tetragonal WMo$_{2}$ [I4/mmm] by PET-OMAD-S (machine-learned potential) => volume of the conventional unit cell (6 atoms) 92.72 Å³
orthorhombic CaPdPb [Pnma] by r2SCAN meta-GGA => cell volume 285.6 Å³, number of atoms in the cell 12
orthorhombic Y$_{2}$Ag$_{2}$ZnHgGa$_{4}$ [C222] by PET-OMat-S (machine-learned potential) => unit-cell volume (20 atoms) 401.5 Å³, volume per atom 20.07 Å³
FeB-type TiSi [Pnma] by TM => volume of the unit cell (Z = 4) 116.7 Å³
rhombohedral PbB$_{2}$GeO$_{6}$ [R$\bar{3}$] by CHGNet 0.3.0 (machine-learned potential) => cell volume (hexagonal axes) 346.0 Å³, number of atoms in the cell 30
tetragonal Ag$_{2}$TlInS$_{4}$ [I$\bar{4}$] by PET-MAD-S 1.6 (machine-learned potential) => unit cell volume (16 atoms) 402.3 Å³
orthorhombic SrCaTi$_{2}$O$_{6}$ [Cmcm] by DFT (PBE) => volume of the conventional unit cell 474.3 Å³, number of formula units Z 4
monoclinic YTl$_{2}$BiSeS$_{3}$ [Pm] by DFT (PBEsol) => unit cell volume 210.9 Å³, number of formula units Z 1
L12 TaCo$_{3}$ by r2SCAN meta-GGA => unit cell volume (4 atoms) 47.40 Å³
tetragonal NdZnAsO [P4/nmm] by r2SCAN meta-GGA => volume of the unit cell (8 atoms) 145.4 Å³
monoclinic CdHgZn$_{2}$Te$_{2}$Se$_{2}$ [P2] by Stillinger-Weber (force field) => unit-cell volume (8 atoms) 224.5 Å³, volume per atom 28.06 Å³
hexagonal Ti$_{3}$Si [P6$_{3}$/mmc] by r2SCAN meta-GGA => unit cell volume (8 atoms) 123.5 Å³